Calculated properties

Crystal, Space group, Theory, Calculated E_g^dir [eV]
Na2TlPS4, "I-42m, #121", r2SCAN+rVV10, 3.096